1. YbCrF6 [R-3]: HSE06 hybrid DFT calculated bandgap 4.66 eV
2. Mg3CdO4 [Cmmm]: GGA-PBEsol θD^el 651.1 K